* BaNb₂O₃ [I4/mmm, No. 139]: r2SCAN ΔE vs. competing phases 79 meV/atom, N(E_F) 0.35 per eV per atom
* vimsite (calcium metaborate dihydrate): r2SCAN Fröhlich coupling constant α for electrons 2.93, stabilisation energy of the electron polaron 204 meV, m*_pol (electron) 1.0 m_e, average ħω_LO 67 meV
* K₂UTeO₇ [P2₁/c, No. 14]: r2SCAN hull distance 0.0 meV/atom, cohesion energy 4.94 eV/atom, D_calc 5.33 g/cc, ΔE_f with SOC -2.284 eV/atom
* Ca₂Pt₄GaGe₃ [P-4m2, No. 115]: r2SCAN nearest-neighbour Pt–Ge distance 2.44 Å, nearest-neighbour Pt–Ga distance 2.53 Å, nearest-neighbour Ca–Pt distance 3.22 Å
* indium arsenide (100)/TiNi₃ interface: r2SCAN interface energy 1.16 J/m2
* Fr₂KTbI₆ [Fm-3m, No. 225]: r²SCAN+rVV10 (remark: 4f levels left out) hull distance 32 meV/atom, D_calc 4.74 g/cc, ΔE_f with SOC -1.667 eV/atom
* Ti₂CSi MAX phase, (0001) in-plane biaxial strain of +1.5%: HSE06 V/N 12.9 Å^3/atom
* BaBi2O6 [P-31m], temperature: 300: Boltzmann equation in PET-MAD, on a structure that the potential relaxed and DFT didn't average lattice thermal conductivity at room temperature from the Boltzmann transport equation with a machine-learned potential 4.31 W m⁻¹ K⁻¹, κ_L along the highest-κ_L direction (BTE, MLIP, 300 K) 5.19 W m⁻¹ K⁻¹, lattice contribution to the thermal conductivity at room temperature, minimized over direction (Boltzmann equation, ML interatomic potential) 2.54 W m⁻¹ K⁻¹, lattice thermal conductivity anisotropy ratio κ_max/κ_min at room temperature (BTE, machine-learned potential) 2.05, direction-averaged LTC in the isotopically pure limit at room temperature (MLP-based phonon BTE) 4.32 W m⁻¹ K⁻¹, average phonon linewidth as a percentage of frequency at room temperature from a BTE calculation with a machine learning potential (MLP) 1.31 %
* InGaO₃ [Cmc2₁, No. 36], +2% biaxial strain parallel to (010), zero out-of-plane strain: SevenNet-l3i5+D3(BJ) (machine-learned potential) energy relative to the unstrained structure 8.639 meV/atom, direction-averaged in-plane stress σ_ip (positive for tension) 5.229 GPa
* ZnAlSbTe [R3m, No. 160]: PBEsol E_form -0.25 eV/atom
* Mg₂TiRh₂ [Cmmm, No. 65]: r2SCAN E_form -0.62 eV/atom
* Cu₃Fe₄(PO₄)₆ [P-1, No. 2]: r²SCAN+U separation of the two highest valence bands in the VBM spin channel 0.07 eV
* terbium orthoferrite [R3c, No. 161]: r2SCAN maximum altermagnetic splitting ΔE_max 0.13 eV, mean altermagnetic band splitting 0.025 eV, energy of the lowest non-altermagnetic order relative to the lowest altermagnetic order 84.9 meV per magnetic atom
* Hf₂NiPt [Amm2, No. 38]: r2SCAN E_form -0.84 eV/atom
* FrNi(SeO4)2 [P-1]: r²SCAN+U magnitude of the Ni spin magnetic moment with spin-orbit coupling 1.11 μ_B
* Cu2CdSnTe1.5S2.5 [I-42m], random alloy: r²SCAN+rVV10 mixing enthalpy ΔH_mix 31.3 meV/atom, regular-solution interaction parameter 0.267 eV per shared site, D_calc 5.47 g/cc, (V − V_Vegard)/V_Vegard -0.3 %
* SrCaAgZn [Amm2, No. 38]: r2SCAN unsigned quadrupole coupling constant (QCC) of Zn 8.53 MHz, highest NQR transition frequency for Zn 2.38 MHz
* MoZn3 [P63/mmc]: r2SCAN 4d-projected electron count per Mo site in the occupied bands 6.3, normalized first moment of the occupied Mo 4d projected density of states about E_F -1.95 eV, 3d-projected electron count per Zn site in the occupied bands 10, normalized first moment of the occupied Zn 3d projected density of states about E_F -7.42 eV
* Hf₂NbSe₂Te₄ [P3m1, No. 156], +0.5% [11-20] uniaxial strain: HSE06+D3(BJ) V/N 25.1 Å^3/atom
* RaHgF₅ [Immm, No. 71]: r2SCAN V_zz at the Ra nucleus -32.2 ×10²¹ V/m², electric field gradient asymmetry η at the radium nucleus 0.68
* Cm₂SiAt₂ [P-3m1, No. 164]: r²SCAN+rVV10 V/N 35.1 Å^3/atom
* LiIn2GaSb2Te2 [P-4m2]: G0W0@r²SCAN (with r²SCAN's spin-orbit coupling added) calculated smallest direct gap from G0W0 with spin-orbit coupling 0.87 eV, calculated difference between the direct and fundamental band gaps (G0W0+SOC) 0.00 eV
* La₁₁Mn₃C₁₈ [R-3, No. 148]: r2SCAN 5d-projected electron count per La site in the occupied bands 1.8, normalized first moment of the occupied La 5d projected density of states about the VBM -2.83 eV, 4f-projected electron count per La site in the occupied bands 0.2, normalized first moment of the occupied La 4f projected density of states about the VBM -1.90 eV, 3d-projected electron count per Mn site in the occupied bands 5.8, normalized first moment of the occupied Mn 3d projected density of states about the VBM -1.74 eV
* ZrHg₇As₁₆ [C2, No. 5]: r²SCAN+rVV10 magnetic moment per atom 0.00 μB per atom